Calculated properties

1. monoclinic CaCuSi₂ (P2₁/m, No. 11): DFT-r2SCAN first-neighbor distance r(Si–Si) 2.34 Å, dNN(Cu–Si) 2.35 Å, dNN(Ca–Cu) 3.04 Å
2. tetragonal CaIr₂Ge₂ (P4/nmm, No. 129): DFT-r2SCAN dNN(Ir–Ge) 2.46 Å, dNN(Ca–Ge) 3.21 Å